According to r²SCAN, C₂KO₆Pb (C2/c) has an E_hull of 48 meV atom⁻¹, an atomization energy per atom of 5.09 eV atom⁻¹, a density of states at the Fermi energy of 0.23 per eV per atom, a γ_band of 5.5 mJ/(mol K²), a ρ of 4.23 g cm⁻³ and a formation energy with SOC of -1.463 eV atom⁻¹.
According to r2SCAN+rVV10, Fr2NaCu2Cl6 (C2/m) has an E_hull of 27 meV atom⁻¹, a density of states at the Fermi energy of 0.58 per eV per atom, a γ_band of 15.1 mJ/(mol K²), a ρ of 4.29 g cm⁻³ and a formation energy with SOC of -1.560 eV atom⁻¹.
At the r²SCAN level, Fe₄Ni₇Zn (P1̄) shows an E_hull of 70 meV atom⁻¹, an atomization energy per atom of 4.46 eV atom⁻¹, a density of states at the Fermi energy of 0.68 per eV per atom, a γ_band of 19.2 mJ/(mol K²) and a ρ of 8.66 g cm⁻³.
At the r²SCAN level, NS₄Y₅ (I4/mmm) shows an E_hull of 68 meV atom⁻¹, an atomization energy per atom of 5.86 eV atom⁻¹, a density of states at the Fermi energy of 0.33 per eV per atom, a γ_band of 7.9 mJ/(mol K²) and a ρ of 4.88 g cm⁻³.
According to r²SCAN, Ag₃Zn (I4/mmm) has an E_hull of 18 meV atom⁻¹, an atomization energy per atom of 2.53 eV atom⁻¹, a density of states at the Fermi energy of 0.26 per eV per atom, a γ_band of 2.48 mJ/(mol K²) and a ρ of 9.81 g cm⁻³.
According to r²SCAN, Ca₂GeLaN (P4/mmm) has an E_hull of 0.0 meV atom⁻¹, an atomization energy per atom of 4.43 eV atom⁻¹, a density of states at the Fermi energy of 0.02 per eV per atom, a γ_band of 0.25 mJ/(mol K²) and a ρ of 4.39 g cm⁻³.
According to r²SCAN, Ag₆F₁₂Se (R3̄) has an E_hull of 32 meV atom⁻¹, an atomization energy per atom of 2.95 eV atom⁻¹, a density of states at the Fermi energy of 0.42 per eV per atom, a γ_band of 18.8 mJ/(mol K²) and a ρ of 5.55 g cm⁻³.
At the r²SCAN level, Ag₂Ga₁₀Sn (Fmmm) shows an E_hull of 172 meV atom⁻¹, an atomization energy per atom of 2.71 eV atom⁻¹, a density of states at the Fermi energy of 0.34 per eV per atom, a γ_band of 10.4 mJ/(mol K²), a ρ of 6.88 g cm⁻³ and a formation energy with SOC of 0.170 eV atom⁻¹.
At the r²SCAN level, Cu₃Ni₄V (I4/mmm) shows an E_hull of 75 meV atom⁻¹, an atomization energy per atom of 4.41 eV atom⁻¹, a density of states at the Fermi energy of 0.80 per eV per atom, a γ_band of 15.12 mJ/(mol K²) and a ρ of 8.95 g cm⁻³.
According to r²SCAN, Zr4ZnO2 (Cmcm) has an E_hull of 83 meV atom⁻¹, an atomization energy per atom of 5.97 eV atom⁻¹, a density of states at the Fermi energy of 0.40 per eV per atom, a γ_band of 6.58 mJ/(mol K²) and a ρ of 7.10 g cm⁻³.
At the r²SCAN level, Ag₃Au₄Mn (I4/mmm) shows an E_hull of 23 meV atom⁻¹, an atomization energy per atom of 3.32 eV atom⁻¹, a density of states at the Fermi energy of 0.28 per eV per atom, a γ_band of 5.28 mJ/(mol K²), a ρ of 14.12 g cm⁻³ and a formation energy with SOC of -0.137 eV atom⁻¹.
At the r2SCAN+rVV10 level, K₃NaSe₆U₂ (C2/m) shows an E_hull of 0.0 meV atom⁻¹, an atomization energy per atom of 4.27 eV atom⁻¹, a density of states at the Fermi energy of 0.18 per eV per atom, a γ_band of 5.0 mJ/(mol K²), a ρ of 5.14 g cm⁻³ and a formation energy with SOC of -1.601 eV atom⁻¹.
At the r2SCAN+U level, BaMn₂O₁₁Ru₄ (C2/c) shows an E_hull of 4 meV atom⁻¹, a density of states at the Fermi energy of 0.29 per eV per atom, a γ_band of 12.6 mJ/(mol K²) and a ρ of 6.64 g cm⁻³.
At the r²SCAN level, Ti4Pt2Ga5 (P2/m) shows an E_hull of 68 meV atom⁻¹, an atomization energy per atom of 4.68 eV atom⁻¹, a density of states at the Fermi energy of 0.33 per eV per atom, a γ_band of 8.7 mJ/(mol K²), a ρ of 8.89 g cm⁻³ and a formation energy with SOC of -0.656 eV atom⁻¹.
At the r²SCAN level, PdZn₂Zr₂ (C2/m) shows an E_hull of 104 meV atom⁻¹, an atomization energy per atom of 4.08 eV atom⁻¹, a density of states at the Fermi energy of 0.76 per eV per atom, a γ_band of 9.00 mJ/(mol K²) and a ρ of 7.86 g cm⁻³.
According to r2SCAN+rVV10, Te₂Zr₃ (I4/mmm) has an E_hull of 43 meV atom⁻¹, an atomization energy per atom of 5.44 eV atom⁻¹, a density of states at the Fermi energy of 0.37 per eV per atom, a γ_band of 4.35 mJ/(mol K²), a ρ of 6.86 g cm⁻³ and a formation energy with SOC of -0.848 eV atom⁻¹.
At the r²SCAN level, VMnRu2 (P4/mmm) shows an E_hull of 8 meV atom⁻¹, an atomization energy per atom of 5.40 eV atom⁻¹, a density of states at the Fermi energy of 0.49 per eV per atom, a γ_band of 4.60 mJ/(mol K²) and a ρ of 9.56 g cm⁻³.
At the r²SCAN level, N₃Ti₄Y₂Zn₃ (C2/c) shows an E_hull of 15 meV atom⁻¹, an atomization energy per atom of 5.01 eV atom⁻¹, a density of states at the Fermi energy of 0.39 per eV per atom, a γ_band of 10.9 mJ/(mol K²) and a ρ of 5.85 g cm⁻³.
At the r²SCAN level, FeGa₁₀La₂ (I4/mmm) shows an E_hull of 0.0 meV atom⁻¹, an atomization energy per atom of 3.61 eV atom⁻¹, a density of states at the Fermi energy of 0.24 per eV per atom, a γ_band of 7.3 mJ/(mol K²) and a ρ of 6.83 g cm⁻³.
At the r²SCAN level, TiZn₂Zr₃ (Cmmm) shows an E_hull of 26 meV atom⁻¹, an atomization energy per atom of 4.31 eV atom⁻¹, a density of states at the Fermi energy of 0.81 per eV per atom, a γ_band of 11.46 mJ/(mol K²) and a ρ of 6.52 g cm⁻³.
According to r²SCAN, NbV2B (Cmcm) has an E_hull of 63 meV atom⁻¹, an atomization energy per atom of 5.94 eV atom⁻¹, a density of states at the Fermi energy of 0.68 per eV per atom, a γ_band of 6.36 mJ/(mol K²) and a ρ of 6.82 g cm⁻³.
At the r2SCAN+rVV10 level, La4Bi2Te (I-42d) shows an E_hull of 47 meV atom⁻¹, an atomization energy per atom of 4.77 eV atom⁻¹, a density of states at the Fermi energy of 0.99 per eV per atom, a γ_band of 16.38 mJ/(mol K²), a ρ of 7.88 g cm⁻³ and a formation energy with SOC of -1.250 eV atom⁻¹.
At the r²SCAN level, Mo₈Ta (I4/mmm) shows an E_hull of 3 meV atom⁻¹, an atomization energy per atom of 5.95 eV atom⁻¹, a density of states at the Fermi energy of 0.44 per eV per atom, a γ_band of 9.45 mJ/(mol K²), a ρ of 11.02 g cm⁻³ and a formation energy with SOC of -0.063 eV atom⁻¹.
At the r²SCAN level, Cu₅Ga₇Sr (Imm2) shows an E_hull of 60 meV atom⁻¹, an atomization energy per atom of 3.36 eV atom⁻¹, a density of states at the Fermi energy of 0.27 per eV per atom, a γ_band of 8.2 mJ/(mol K²) and a ρ of 7.47 g cm⁻³.